DFT-r2SCAN predicts that the Ca-Mg-Pd compound CaMg₄Pd₂ in P4₂/mnm has an energy above hull of 29 meV/atom, a cohesive energy of 2.92 eV/atom, a states at Fermi level of 0.43 per eV per atom, an unenhanced Sommerfeld coefficient of 7.07 mJ/(mol K²) and a density of 3.95 g/cm³.

DFT-r2SCAN predicts that ZrSiSe in P4/nmm has an energy above hull of 0.0 meV/atom, a cohesive energy of 5.50 eV/atom, a states at Fermi level of 0.08 per eV per atom, an unenhanced Sommerfeld coefficient of 0.54 mJ/(mol K²) and a density of 5.84 g/cm³. Experimentally, it has a density of 5.98 g/cm³ (tetragonal, X-ray density).

a learned potential, harmonic, on a structure that the potential relaxed and DFT didn't gives the sodium copper niobium oxide Na₃Cu₂NbO₆ in C2/m a ratio of the lowest phonon gap's upper edge to its lower (1 if there is no gap) by a learned potential of 1.04, a zero-point energy by a learned potential of 58.9 meV per atom and a vibrational entropy at 298 K by a learned potential of 253 J/(mol K).

DFT-r2SCAN gives ZrV2Ga2 in I4/mmm an energy above hull of 62 meV/atom, a cohesive energy of 4.55 eV/atom, a states at Fermi level of 0.48 per eV per atom, an unenhanced Sommerfeld coefficient of 5.60 mJ/(mol K²) and a density of 6.77 g/cm³.

DFT-r2SCAN predicts that the Hf-Ru-Al compound HfRu₆Al₅ in Immm has an energy above hull of 0.0 meV/atom, a cohesive energy of 5.92 eV/atom, a states at Fermi level of 0.78 per eV per atom, an unenhanced Sommerfeld coefficient of 22.0 mJ/(mol K²), a density of 9.16 g/cm³ and a formation energy with spin-orbit coupling of -0.745 eV/atom.

r2SCAN+rVV10, harmonic, at constant volume gives the indium tin sulfide In₂SnS in I4̄2d a harmonic heat capacity at 298 K by r2SCAN of 95.2 J/(mol K).

DFT-r2SCAN predicts that the lanthanum indium germanide La₄In₅Ge₂ in P2/m has an energy above hull of 68 meV/atom, a cohesive energy of 3.92 eV/atom, a states at Fermi level of 0.56 per eV per atom, an unenhanced Sommerfeld coefficient of 14.4 mJ/(mol K²) and a density of 6.73 g/cm³.

r2SCAN, quasi-harmonic to first order, at constant pressure, with the electrons' part, if any predicts that TcPdAs6 in Pn-3 has a heat capacity at constant pressure at 300 K by r2SCAN of 192.0 J/(mol K).

DFT-r2SCAN gives the Sc-Ir-Cu-Al compound Sc₄IrCu₂Al in R3̄m an energy above hull of 14 meV/atom, a cohesive energy of 4.90 eV/atom, a states at Fermi level of 0.56 per eV per atom, an unenhanced Sommerfeld coefficient of 10.56 mJ/(mol K²), a density of 6.22 g/cm³ and a formation energy with spin-orbit coupling of -0.567 eV/atom.

PBEsol+DMFT predicts that the Ti-Ru compound Ti₃Ru in Immm (-2% equibiaxial strain in (001)) has an electronic heat capacity coefficient γ of 12.904 mJ/(mol K²).

r2SCAN+U predicts that the iron titanium fluoride FeTiF₆ in P1̄ has an isochoric heat capacity (50 K) of 35.2 J/(mol K), an isochoric heat capacity (100 K) of 84.0 J/(mol K), an isochoric heat capacity (200 K) of 140.0 J/(mol K), an isochoric heat capacity (298 K) of 165.6 J/(mol K), an isochoric heat capacity (600 K) of 189.6 J/(mol K) and an isochoric heat capacity (1000 K) of 196.0 J/(mol K).

PET-MAD, harmonic, on a structure that the potential relaxed and DFT didn't predicts that Ir2VO7 in P21/c has a ratio of the lowest phonon gap's upper edge to its lower (1 if there is no gap) by a learned potential of 1.03, a zero-point energy by a learned potential of 75.6 meV per atom and a vibrational entropy at 298 K by a learned potential of 161 J/(mol K).

DFT-r2SCAN predicts that Mg3CrN4 in Pmn21 has an isochoric heat capacity (50 K) of 10.4 J/(mol K), an isochoric heat capacity (100 K) of 40.8 J/(mol K), an isochoric heat capacity (200 K) of 100.8 J/(mol K), an isochoric heat capacity (298 K) of 136.8 J/(mol K), an isochoric heat capacity (600 K) of 179.2 J/(mol K) and an isochoric heat capacity (1000 K) of 191.2 J/(mol K).

PBEsol+DMFT gives the Al-Ni-Pt compound AlNiPt₂ in P4/mmm an electronic heat capacity coefficient γ of 15.676 mJ/(mol K²).

PBEsol+DMFT predicts that the Au-Ni-In compound Au₂NiIn in I4/mmm has an electronic heat capacity coefficient γ of 6.448 mJ/(mol K²).

r2SCAN+U predicts that Y₂CrSbO₇ in Imma has a vibrational entropy (50 K) of 10 J/(mol K), a vibrational entropy (100 K) of 43 J/(mol K), a vibrational entropy (200 K) of 124 J/(mol K), a vibrational entropy (298 K) of 198 J/(mol K), a vibrational entropy (600 K) of 362 J/(mol K) and a vibrational entropy (1000 K) of 495 J/(mol K).